When Cu3Au4Ga [Cmmm] is calculated with r²SCAN, the unit cell volume (16 atoms) is 253.9 Å³. We ran PBEsol on AlNb2B6 [P6/mmm] and found that its unit cell volume is 79.59 Å³ and its number of atoms in the cell is 9. We ran PBEsol on TiPt3Si3Ge [Pm] and found that its unit cell volume (Z = 1) is 123.0 Å³ and its volume per atom is 15.38 Å³. When Nb2Cu [I4/mcm] is calculated with r²SCAN, the unit cell volume (12 atoms) is 192.2 Å³. We ran r²SCAN on CuTi27N21 [Cm] and found that its unit cell volume is 1043 Å³ and its number of atoms in the cell is 98. When KNiGa4Ge2 [P4/mmm] is calculated with r²SCAN, the unit cell volume is 149.4 Å³ and the number of atoms in the cell is 8. When Y6AlGaN8 [C2/m] is calculated with LDA, the unit cell volume is 404.9 Å³, the number of formula units Z is 2 and the volume per atom is 12.65 Å³. When MnRu3Pt2Pd2 [Pmmm] is calculated with MACE-MPA-0 (machine-learned potential) (remark: not the ground state), the unit cell volume (Z = 1) is 115.8 Å³ and the volume per atom is 14.48 Å³. When InBr [Cmcm] is calculated with r2SCAN+rVV10, the unit cell volume is 248.9 Å³, the number of formula units Z is 4 and the volume per atom is 31.11 Å³. When ZrTaAs [Pnma] is calculated with r²SCAN, the unit cell volume (12 atoms) is 217.7 Å³. When NaLa2Si2Te2 [R-3m] is calculated with r²SCAN, the unit cell volume (hexagonal axes, 21 atoms) is 598.1 Å³. When Ge2Sn4Se5Te [P3m1] is calculated with r²SCAN, the unit cell volume (12 atoms) is 327.0 Å³. We ran HSE06 on Mg6Ti2NbPb3 [C2/m] and found that its unit cell volume (24 atoms) is 488.0 Å³ and its volume per atom is 20.33 Å³. We ran r²SCAN on MgTiPd2 [Immm] and found that its unit cell volume is 125.1 Å³ and its number of atoms in the cell is 8. When Ti5B4C3 [R-3m] is calculated with r²SCAN, the unit cell volume (hexagonal axes, 36 atoms) is 337.0 Å³. We ran r²SCAN on Ni4GaSi7 [P-43m] and found that its unit cell volume is 158.0 Å³ and its number of formula units Z is 1.